Cu2ZnSnSe2S2 in Fmm2 by r²SCAN (remark: may be too low, without LO-TO splitting) → maximum phonon frequency 328 cm^-1
hexagonal Pd₆InSb₂ in P6̄2m by r²SCAN (remark: metallic, and in good metals electrons carry most of the heat) → ratio of bulk modulus to shear modulus 3.48, longitudinal sound velocity vL 4.23 km/s, transverse elastic wave velocity vt 1.93 km/s, mean sound speed 2.17 km/s, Debye temperature θD 251 K, minimum lattice thermal conductivity 0.68 W/m·K
orthorhombic Sn₃PbO in Cmcm by PBEsol → formation energy per atom -0.30 eV/atom
CaAlCl5 in C2/c by r2SCAN+rVV10 → formation energy per atom -2.21 eV/atom